{"formula": "Ti2Ag3", "sg": "I4/mmm", "xc": "SCAN+rVV10", "remark": "another spin order may be lower", "magnetic moment [μB per formula unit]": 2.14}
{"formula": "BaB2O4", "sg": "R-3c", "xc": "DFT-r2SCAN", "total spin moment [μB/formula unit]": 0.00}
{"formula": "TaVO4", "sg": "Cmmm", "xc": "DFT-PBEsol", "remark": "other calculations of this phase find no net moment", "total spin moment per formula unit [μB]": 1.94}
{"formula": "Ru2B3", "sg": "P63/mmc", "xc": "DFT (LDA)", "net moment [μB/formula unit]": 0.00}